{"compound": "RhGa3", "space_group": "P42/mnm", "method": "PBE+D3", "cell volume [Å³]": 276.0, "number of atoms in the cell": 16}